Simulation summary

Rb2CuCrCl6 [P-3m1], two-up, one-down spin sequence / DFT (PBEsol) / avg. NN distance rNN 2.580 Å
YPd9Au2 [P4/mmm] / DFT (r2SCAN) / ratio of absorption cross-section to particle volume for a small sphere suspended in water at wavelengths of 400 to 700 nm 19 μm²/μm³ / ratio of absorption cross-section to particle volume for a small sphere suspended in water at wavelengths of 700 to 1350 nm 4.3 μm²/μm³
TiAl(001) (P4/mmm)/Cu2ZnSiTe4(001) (I-42m) interface / r²SCAN+rVV10 with HSE06 band edges (remark: this method failed a lab check: a barrier's change between two metals on one substrate) / Schottky barrier to the conduction band 0.59 eV / Schottky barrier to the valence band 0.28 eV
anatase TiO2 [I41/amd] / HSE06+D3 / E_form -3.19 eV/atom [lab value: formation enthalpy = -3.153 eV/atom (anatase, 298 K)]